Simulation summary

| Compound | Space group | System | experiment | Theory | Bulk modulus [GPa] |
|---|---|---|---|---|---|
| AlNa3P3O9N | #198 | - | - | DFT-r2SCAN | 65 |
| InPd3Ti2 | #164 | - | - | DFT-r2SCAN | 152 |
| skutterudite CoSb3 | - | - | bulk modulus = 81 GPa (skutterudite) | RPBE | 78 |
| PtRuP | #62 | - | - | DFT-r2SCAN | 237 |
| IrNi7Co4 | #2 | - | - | DFT-r2SCAN | 228 |
| diamond cubic Si | - | geometry: r2SCAN | bulk modulus = 97.9 GPa (298 K, adiabatic, Voigt-Reuss-Hill average) | RPA | 98 |
| MoTaTi2C4 | #194 | - | - | DFT-r2SCAN | 306 |
| Co3CdGe2 | #191 | - | - | MACE-MPA-0 (machine-learned potential) | 133 |
| Na2S·5H2O | #63 | - | - | r2SCAN+rVV10 | 32 |
| Al3Ga6Mg | #11 | - | - | DFT-r2SCAN | 63 |
| Ta2HfScC4 | #10 | - | - | DFT-r2SCAN | 271 |
| ScNiGa2 | Cmcm | - | - | DFT-r2SCAN | 119 |